DFT results

compound; space group; functional; conventional cell volume [Å³]; number of atoms in the cell
O4 Si1 Sn1; No. 216; LDA; 516.9; 24